Computed values

Ni14TiSi (space group P4/mmm) by r2SCAN → plasma frequency ωp 3.22 eV, vF,rms 1.83 ×10⁵ m/s, ρλ 12.1 ×10⁻¹⁶ Ω m², lowest free-carrier plasma energy 2.72 eV, largest intraband plasma frequency 3.44 eV, product of resistivity and electron mean free path along the most favourable axis 11.2 ×10⁻¹⁶ Ω m²
AmCsTe2 (space group R-3m) by r2SCAN+rVV10 → resistivity × MFP, worst axis 218 ×10⁻¹⁶ Ω m², transport spin polarization Pt 100 %
half-Heusler RuTaSb, +3.6% uniaxial strain along [001], other dimensions held by DD-RSH-CAM → calculated E_gap 1.01 eV
tetragonal pentatungsten trisilicide, Hf as a dilute alloying solute by r2SCAN (remark: it replaces W; with a chemical potential of 0.0 eV for the replaced atom) → solution energy referenced to the solute's elemental chemical potential -1.22 eV
VPbSbO6 (space group P312) by r2SCAN → V–O nearest-neighbor distance 1.88 angstrom, Sb–O nearest-neighbor distance 1.98 angstrom, Pb–O nearest-neighbor distance 2.55 angstrom
cubic CoAl(110) on cubic PtAl(110), coincidence cell 2 by r2SCAN+rVV10 → work of separation 3.29 J m⁻², shortest nearest-neighbor distance across the interface 2.28 angstrom, contact potential 0.270 eV
MoHf2As6 (space group C222), on the lattice of Nb2MoAs6 by PBEsol → calculated E_gap 0.00 eV
ML PtSe2/NbN(100) interface by r2SCAN+rVV10 → rigid work of separation 1.634 J m⁻², monolayer–substrate separation 2.651 angstrom, contact work function 3.199 eV, vacuum level with the sheet relative to that without it 1.503 eV
WCu2O4 (space group P-1), copper interstitial by HSE06 → (+/0) CTL above the VBM 1.59 eV, donor ionization energy (+/0) 0.74 eV
In3MnTl3Cl8 (space group R-3m) by r2SCAN+U+rVV10 → ⟨q_Bader⟩(Tl) 0.73 e, ⟨q_Bader⟩(Mn) 1.46 e, ⟨q_Bader⟩(In) 0.79 e, ⟨q_Bader⟩(Cl) -0.75 e
WMn2Ba3O9 (space group P-3m1) by r2SCAN+U → absolute local spin moment on Mn including SOC 3.54 Bohr magnetons, net spin moment μS from a spin-orbit calculation 8.00 μB per formula unit
PbAg2SiS2Se2 (space group C2) by PBEsol → minimum optical phonon frequency ω_min at the Γ point (imaginary modes negative) 28.40 cm^-1
AlRh5Ti2 (space group Pbam) by r2SCAN → 11 component of the elastic stiffness tensor in Voigt notation 403 GPa, 12 component of the elastic stiffness tensor in Voigt notation 121 GPa, 13 component of the elastic stiffness tensor in Voigt notation 169 GPa, 22 component of the elastic stiffness tensor in Voigt notation 372 GPa, 23 component of the elastic stiffness tensor in Voigt notation 195 GPa, 33 component of the elastic stiffness tensor in Voigt notation 334 GPa
IrRh2V (space group Ama2) by r2SCAN → 44 component of the elastic stiffness tensor in Voigt notation 178 GPa, 55 component of the elastic stiffness tensor in Voigt notation 131 GPa, 66 component of the elastic stiffness tensor in Voigt notation 126 GPa
ZrO2(210) (polar orthorhombic hafnia structure)/AgMg(110) interface by r2SCAN+rVV10 with HSE06 band edges → Schottky barrier to the conduction band 1.10 eV
Ge3S2Cl2 (space group C2/m) by r2SCAN+rVV10 → hole effective mass along a direction 8° from [10−1] 0.55 mₑ, hole effective mass mh* at 27° from the (001) normal 1.0 mₑ, hole effective mass along b 1.1 mₑ
trirutile lithium hexafluorotitanate, at 300 K by r2SCAN → size of cubic forces relative to harmonic forces in per cent for classical thermal motion 20, four-phonon scattering as a percentage of all scattering of heat-carrying phonons 14, off-diagonal contribution to lattice thermal conductivity in percent 21
GaCoNbLi (space group F-43m) by r2SCAN → Ga 4p electron count per atom (filled states) 2.7, VBM-referenced center of mass of the occupied Ga 4p partial DOS -2.67 eV
NiFe2U (space group P4/mmm) by r2SCAN → volume 13.6 Å³/atom
BaSr2AsN (space group P4/mmm) by HSE06 + spin-orbit coupling → intrinsic Seebeck coefficient at 300 K with DOS scattering -696 μV K⁻¹, intrinsic Seebeck coefficient at 600 K with DOS scattering -361 μV K⁻¹, intrinsic Seebeck coefficient at 900 K with DOS scattering -250 μV K⁻¹
GaHg2AgS4 (space group I-42m), lanthanum dopant on a mercury site, in the growth that favours it most by r2SCAN with HSE06 band edges → formation energy (EF = Eg/2) 0.75 eV
RhHoGe (space group Pnma) by r2SCAN → K0 132 GPa
Co2Mg2P (space group P4/mbm) by r2SCAN → max. atomic-sphere spin moment ms 1.14 Bohr magnetons
Tl2Cd2(SO4)3 (space group P213) by r2SCAN+D3 (remark: D3 may have made this false) → lattice constant a 10.400 angstrom [measured: a = 10.385 Å (langbeinite)]
rhombohedral RbTmS2(10-14) on top of tetragonal ZnSnAs2(110) by r2SCAN+rVV10 with HSE06 band edges (remark: 4f levels left out) → valence band step from ZnSnAs2 to RbTmS2 -1.44 eV, conduction band step from ZnSnAs2 to RbTmS2 1.10 eV
SnCd3Te4 (space group Pm-3m), +1.5% shear strain between [110] and [001] by r2SCAN-L → average DOS within approximately ±0.2 eV of the Fermi level 0.185 states/eV per atom, strain energy per atom 0.391 meV/atom, stress in shear 0.292 GPa
C2H7FeO8P (space group P21/c) by r2SCAN+U+rVV10 → formation energy -1.27 eV atom⁻¹
Mg5Bi (space group Pmmn) by r2SCAN → 11 component of the elastic stiffness tensor in Voigt notation 62.9 GPa, 12 component of the elastic stiffness tensor in Voigt notation 32.3 GPa, 13 component of the elastic stiffness tensor in Voigt notation 24.7 GPa, 22 component of the elastic stiffness tensor in Voigt notation 56.5 GPa, 23 component of the elastic stiffness tensor in Voigt notation 36.8 GPa, 33 component of the elastic stiffness tensor in Voigt notation 63.5 GPa
Au5Cu (space group Amm2) by r2SCAN → unscreened free-electron (Drude) plasma energy 8.26 eV, smallest principal Drude plasma energy ħω_p 7.80 eV, plasmonic FOM (−Re ε/Im ε) at 633 nm 1.1, solar absorptivity of the opaque material 22 %, VLT (10 nm film) 41 %, bandwidth of hyperbolic dispersion 0.00 eV
TaPt3 (space group P63/mmc) by r2SCAN → reflectance at 450 nm 57 %, reflectance at 550 nm 51 %, reflectance at 633 nm 53 %, reflectance at 650 nm 55 %
In3Pt4La2Si (space group P-4m2) by r2SCAN → optical dielectric constant (real part, 633 nm) -4.1, Im(ε) at 633 nm 13
GeSiB2As4O13 (space group P1) by r2SCAN0 → calculated E_gap 6.87 eV